Simulation summary

Li2NiMn(PO4)2 (space group P21/m, monoclinic) / r²SCAN+U shifted to the HSE06 gap / zero-frequency electronic refractive index 1.69 / high-frequency dielectric constant 2.86 / 589 nm refractive index 1.71 / Δn (long-wavelength limit) 0.014 / birefringence at a wavelength of 589 nm 0.013 / Abbe's number 58
YBiO4 (space group P2/c), at 300 K / DFT (r2SCAN) / a-axis lattice thermal conductivity of a single 100 nm grain 3.0 W/m·K / lattice contribution to the thermal conductivity along b within one grain of size 100 nm 2.2 W/m·K / grain-interior phonon thermal conductivity parallel to c at 100 nm grain size 3.0 W/m·K
V5PdPt4 (space group P4/mmm, tetragonal) / DFT (r2SCAN) / NN Pd–Pd separation 2.71 Å / NN Pt–Pt separation 2.71 Å / NN V–V separation 2.71 Å
Nb4CuSn (space group I422) / DFT (r2SCAN) / lowest optical phonon frequency at Γ (imaginary shown as negative) 89.93 1/cm
HfTa3Sn2C3 (space group P3m1, trigonal) / r²SCAN+rVV10 / E_form -0.59 eV atom⁻¹
La2Ir2Cu (space group C2/c, monoclinic) / DFT (r2SCAN) / L* (CIELAB colour) 77 / a* coordinate in CIELAB color space 0.00 / color parameter b* 1 / C* value in CIELAB color space 1
U2ZrS5 (space group Pnma, orthorhombic), absolute temperature 300 K / DFT (r2SCAN) / median MFP of heat-carrying phonons 41 nm / median phonon group velocity (heat-carrying modes) 2.1 km s⁻¹ / median lifetime of heat-carrying phonons 17 ps
Sr2PdSn2O8 (space group C2/m, monoclinic) / DFT (r2SCAN) (remark: without LO-TO splitting) / highest-frequency Γ mode without LO–TO splitting 609 1/cm